With r2SCAN+U, we obtain for CoF7La [P2_1/c] a bulk modulus of 43 GPa.